crystal & symmetry & theory & remark & result \\
\hline
Hf$_2$CrIr & P4/mmm & optPBE-vdW & - & magnetic moment per formula unit 0.88 μB \\
Sr$_2$TiRuO$_6$ & I4/m & DFT-LDA & - & net moment 1.75 μB/formula unit \\
Po$_2$Te & P-3m1 & optB86b-vdW & - & magnetic moment 0.00 μB per formula unit \\
RuNbO$_4$ & Cmmm & revPBE & - & total spin moment 0.43 μB/formula unit \\
Ti$_5$Mn$_4$Ga & P4/mmm & GGA-PBEsol & the magnetic order is undecided & net magnetic moment 1.21 μB/formula unit \\
CsLiHgS$_2$ & P3m1 & r2SCAN+rVV10 & - & total spin moment 0.00 μB/formula unit \\
NaLuO$_2$ & R-3m & GGA-PBE & - & net magnetic moment 0.00 μB per formula unit \\
Al2SbP & R3m & r2SCAN+rVV10 & - & magnetic moment 0.00 μB/formula unit \\
SrNiMnZn & R3m & DFT-LDA & another spin order may be lower & net magnetic moment 2.97 μB/formula unit \\
Sr2MnSnO6 & I4/m & GGA-PBE & other calculations of this phase find no net moment & magnetic moment 3.0 μB per formula unit \\
Th9Fe2As8 & R-3m & GGA-PBE & - & total magnetization per formula unit 1.69 μB \\
Sr$_3$HfMn$_2$O$_9$ & P-3m1 & PBEsol+SOC & - & magnetic moment per formula unit 0.00 μB \\